Simulation summary

DFT-HSE06 predicts that LaCoO3 in R-3c has a computed E_gap of 2.7 eV. In experiments on it, the band gap is 0.3 eV.